Calculated properties

Q: What does r2SCAN with HSE06 band edges give for a Eu-on-Zn substitution in calcite-type zinc carbonate?
A: The donor level (+/0) above E_v is 2.98 eV and the donor level (+/0) below E_c is 2.84 eV.

Q: What does r2SCAN with HSE06 band edges give for an Y vacancy in YAM (YAM) (on the 4e position, fractional coordinates 0.41, 0.63, 0.06)?
A: The transition level (0/2-) above E_v is 1.60 eV, the transition level (0/2-) below E_c is 4.53 eV, the triple acceptor level (2-/3-) above E_v is 1.89 eV and the triple acceptor level (2-/3-) below E_c is 4.23 eV.